When Au<sub>2</sub>NiBa<sub>8</sub> (C2/m, no. 12) is calculated with r2SCAN+rVV10, the volume of the conventional unit cell (22 atoms) is 1085 Å³.

When WCdMg<sub>2</sub>O<sub>6</sub> (Imm2, no. 44) is calculated with LDA, the unit cell volume (Z = 2) is 289.4 Å³.